{"compound": "Hf2ZrPb3O9", "space_group": "P4/mmm", "method": "DFT (LDA)", "conventional cell volume [Å³]": 205.2, "number of formula units Z": 1}